1. Ta2AgAl3 (P63/mmc): SevenNet-0 (machine-learned potential) (remark: without LO-TO splitting) highest zone-center phonon 510 cm-1
2. RbMo3Se3 (P63/m): r2SCAN elastic constant (C11) 35.4 GPa, elastic constant (C12) 16.7 GPa, elastic constant (C13) 10.9 GPa, elastic constant (C33) 227 GPa, elastic constant (C44) 14.0 GPa
3. Ag3TeS3Cl (R3m): r2SCAN+rVV10 energy above hull 2 meV/atom, cohesive energy 3.05 eV/atom, density 4.93 g/cm³, formation energy with spin-orbit coupling -0.224 eV/atom
4. Sr8P2N3 (C2/m, #12): r2SCAN+rVV10 site moments (P) 0.04 μB
5. Ba2YCu3O7 (Pmmm, #47): r2SCAN+D4, Reuss's bound, as under hydrostatic pressure bulk modulus 125 GPa [lab value: bulk modulus 125 GPa (adiabatic; optimal oxygen content, O7-δ)]
6. CaCu4Al8 (I4/mmm, #139), (110) face, outermost layer a half-occupied layer of CaCu2, subsurface 2 Al: r2SCAN work function 3.4 eV
7. RbPuSnI6 (P312, #149): r2SCAN+rVV10 magnetisation 0.14 T
8. HfZrO4 (P-1), Zr on Hf's site: DD-RSH-CAM transition level above valence band (0/-1) 6.12 eV, transition level below conduction band (0/-1) 0.39 eV, transition level above valence band (-1/-2) 6.27 eV, transition level below conduction band (-1/-2) 0.24 eV
9. Nb2Ni3Se8 (Pbam): r2SCAN r2SCAN gap without the coupling 0.40 eV
10. MnCu6Au12 (R-3): r2SCAN magnetic moment 0.0 μB/atom
11. Rb2Ca2O3 (P2_1/c, #14): r2SCAN electron mass (at 16° from a) 0.40 m_e, electron mass (along b) 0.42 m_e, electron mass (at 16° from the normal to the ab plane) 0.44 m_e
12. Tl4SnS3 (Pna21): G0W0 with spin-orbit coupling theoretical band gap 1.2 eV